When HfZr2Si3O12 in Fddd is calculated with PBE0, the magnetic moment is 0.00 μB/formula unit.

When La15TcO16Se4S8 in Pmm2 is calculated with r²SCAN, the magnetic moment is 0.00 μB/formula unit.

We ran r²SCAN on the sodium neodymium tungsten oxide NaNdW2O8 in I-4 (remark: 4f moments left out) and found that its magnetic moment is 0.00 μB/formula unit.

When Ca2AgBi in Fm-3m is calculated with r²SCAN, the magnetic moment is 0.00 μB/formula unit.

When intermetallic NbIr4Zn3 in C2/m is calculated with GGA-PBEsol, the magnetic moment is 0.00 μB/formula unit.

When intermetallic Pt5Bi in C2/m is calculated with r²SCAN+rVV10, the magnetic moment is 0.00 μB/formula unit.

When the scandium rhodium oxide ScRhO3 in P21/c is calculated with r²SCAN, the magnetic moment is 0.00 μB/formula unit.

We ran r²SCAN on MgTi2O2(AsO4)2 in P21/c and found that its magnetic moment is 0.00 μB/formula unit.

When Sb2Se in P-3m1 is calculated with rev-vdW-DF2, the magnetic moment is 0.00 μB/formula unit.

We ran r²SCAN on Lu3Sc in P63/mmc and found that its magnetic moment is 2.4 μB/formula unit.

When the rhodium cobalt germanide Rh2CoGe in I4/mmm is calculated with r²SCAN, the magnetic moment is 2.83 μB/formula unit.

When the cadmium tin arsenide CdSn2As2 in I41/amd is calculated with r²SCAN+rVV10, the magnetic moment is 0.00 μB/formula unit.

When the barium strontium manganese oxide Ba2SrMn2O8 in R-3m is calculated with PBEsol+SOC (remark: another spin order may be lower), the magnetic moment is 4.00 μB/formula unit.

We ran rev-vdW-DF2 on H12CuPbN2O6 in P-1 (remark: another spin order may be lower) and found that its magnetic moment is 1.00 μB/formula unit.

When intermetallic VCrPt2 in P4/mmm is calculated with r²SCAN, the magnetic moment is 1.30 μB/formula unit.

We ran AM05+SOC on MoRu in Pm-3m and found that its magnetic moment is 0.18 μB/formula unit.

We ran LDA on U2Co3Si in P63/mmc and found that its magnetic moment is 0.00 μB/formula unit.

We ran LDA on the silver manganese vanadium selenide Ag3Mn3VSe8 in R-3m and found that its magnetic moment is 12.23 μB/formula unit.

When rock-salt CrN is calculated with GGA-PBEsol (remark: in its own antiferromagnetic order), the magnetic moment is 0.00 μB/formula unit.

We ran r²SCAN+rVV10 on Cr2OBr2 in Fddd and found that its magnetic moment is 0.00 μB/formula unit.

We ran r²SCAN+rVV10 on CsKP2S6 in C2 and found that its magnetic moment is 0.00 μB/formula unit.

We ran r²SCAN on the yttrium carbide Y9C in P21/m (remark: the magnetic order is undecided) and found that its magnetic moment is 2.99 μB/formula unit.

We ran r²SCAN+rVV10 on Re2Os in P63/mmc and found that its magnetic moment is 0.00 μB/formula unit.

When the sodium lanthanum tantalum oxide NaLa2TaO6 in I4/m is calculated with r²SCAN, the magnetic moment is 0.00 μB/formula unit.

When intermetallic Mn2Rh3Ni3 in P-4m2 is calculated with GGA-PBEsol (remark: another spin order may be lower), the magnetic moment is 6.37 μB/formula unit.

We ran GGA-PBEsol on intermetallic Lu2NiRu in Fm-3m and found that its magnetic moment is 0.00 μB/formula unit.

When intermetallic Mn3IrCu2 in C2/m is calculated with r²SCAN, the magnetic moment is 0.00 μB/formula unit.

When the tin rhenium selenide SnReSe4 in P2/m is calculated with GGA-PBEsol (remark: doubtful: the run may have ended in a false, metastable or unconverged electronic or spin state; another spin order may be lower), the magnetic moment is 0.77 μB/formula unit.

When the potassium osmium boride KOs2B2 in I4/mmm is calculated with r²SCAN, the magnetic moment is 0.00 μB/formula unit.

We ran r²SCAN on the chromium indium gallium carbide Cr4InGaC2 in P-6m2 and found that its magnetic moment is 0.43 μB/formula unit.

We ran TASK on intermetallic MnTlSn in I4mm (remark: another spin order may be lower) and found that its magnetic moment is 4.28 μB/formula unit.

When NiFeSiO4 in Pnma is calculated with r²SCAN+U, the magnetic moment is 0.00 μB/formula unit.